Calculated properties

According to r2SCAN, gadolinium silver silicide (GdAgSi) (space group P-62m, hexagonal) has an elastic constant (C11) of 148 GPa, an elastic constant (C12) of 51.2 GPa, an elastic constant (C13) of 64.2 GPa, an elastic constant (C33) of 162 GPa and an elastic constant (C44) of 68.6 GPa.
At the r2SCAN level, AgGeSbO₅ (space group C2/c, monoclinic) shows an elastic constant (C11) of 139 GPa, an elastic constant (C12) of 87.9 GPa, an elastic constant (C13) of 75.7 GPa, an elastic constant (C22) of 248 GPa, an elastic constant (C23) of 94.3 GPa and an elastic constant (C33) of 218 GPa.
At the r2SCAN level, lanthanum zinc germanide (LaZnGe) (space group P6₃/mmc, hexagonal) shows an elastic constant (C11) of 172 GPa, an elastic constant (C12) of 43.2 GPa, an elastic constant (C13) of 38.3 GPa, an elastic constant (C33) of 123 GPa and an elastic constant (C44) of 56.8 GPa.
According to r2SCAN, zirconium zinc nitride (Zr₃Zn₃N) (space group Fd-3m, cubic) has an elastic constant (C11) of 258 GPa, an elastic constant (C12) of 80.2 GPa and an elastic constant (C44) of 84.8 GPa.
At the r2SCAN level, Rb₄GeO₄ (space group P2₁/c, monoclinic) shows an elastic constant (C11) of 58.6 GPa, an elastic constant (C12) of 28.1 GPa, an elastic constant (C13) of 26.1 GPa, an elastic constant (C22) of 46.1 GPa, an elastic constant (C23) of 9.3 GPa and an elastic constant (C33) of 49.8 GPa.
At the r2SCAN level, AgCrO₃F (space group C2/m, monoclinic) shows an elastic constant (C46) of 3.8 GPa.
According to r2SCAN, strontium lanthanum tin nitride (SrLa₂SnN₄) (space group Cmcm, orthorhombic) has an elastic constant (C44) of 18.6 GPa, an elastic constant (C55) of 57.5 GPa and an elastic constant (C66) of 31.5 GPa.
At the r2SCAN level, K₂LiBO₃ (space group C2, monoclinic) shows an elastic constant (C46) of -0.3 GPa.